Computed values

HSE predicts that C1 N1 (Pnnm) (+1% uniaxial strain along [010]) has a maximum distance from C to its first-shell neighbors of 1.594 Å and a mean lateral strain ε_lat of -0.168 %.